{"formula": "Ag8In2Al", "sg": "C2/m", "xc": "r2SCAN", "volume-normalised absorption cross-section of a small spherical particle in water over 400–700 nm [μm²/μm³]": 19, "volume-normalised absorption cross-section of a small spherical particle in water over 700–1350 nm [μm²/μm³]": 3.3}
{"formula": "monoclinic Al2Hg3Mg2Li2S9", "sg": "Cm", "xc": "r2SCAN+rVV10", "modulus of rigidity [GPa]": 18, "E [GPa]": 49}
{"formula": "NiAs-type SnIr", "xc": "r2SCAN", "ρa(300 K) [μΩ cm]": 8.0, "c-axis resistivity at 300 K [μΩ cm]": 18}
{"formula": "trigonal NiPbKF6", "sg": "P312", "xc": "r2SCAN+U shifted to the HSE06 gap", "calculated excess of the optical onset over the energy gap [eV]": 0.40, "energy at which direct absorption first reaches 10 per micrometre [eV]": 1.57, "direct absorption coefficient at 589 nm [per μm]": 0.00, "η_max of an ideal 0.5 μm thick solar cell (direct transitions only) [%]": 4.8}
{"formula": "bixbyite Al2O3", "sg": "Ia-3", "xc": "HSE06", "mass density [g/cc]": 3.876, "average nearest-neighbor distance [angstrom]": 1.857, "lattice constant a [angstrom]": 8.874, "mean bond length between the Al site and its 6 nearest neighbours [angstrom]": 1.913, "observed": "Al2O3 (phase not stated): density 3.99 g/cm³ (298 K)"}
{"formula": "orthorhombic Sc4SrO6", "sg": "Cmcm", "xc": "r2SCAN", "Sr 4d partial density of states at the Fermi level per eV per Sr atom": 0.085, "Sc 3d partial density of states at the Fermi level per eV per Sc atom": 0.77, "O 2p partial density of states at the Fermi level per eV per O atom": 0.057}
{"formula": "cubic Ni2Ag2F7", "sg": "Fd-3m", "xc": "r2SCAN", "ΘCW [K]": 250}
{"formula": "orthorhombic Ru2PrB2", "sg": "Fddd", "xc": "r2SCAN", "mean net atomic charge of Pr from Bader analysis [e]": 1.64, "mean net atomic charge of Ru from Bader analysis [e]": -0.46, "mean net atomic charge of B from Bader analysis [e]": -0.36}